Computed values

r2SCAN run on InAlN2 (space group R-3m), at 6 GPa (remark: without LO-TO splitting) finished: highest Γ-point phonon frequency = 658 cm^-1